Computed values

- orthorhombic Ba2P2O7: r2SCAN gravimetric heat capacity at constant volume (298 K) 0.421 J/g·K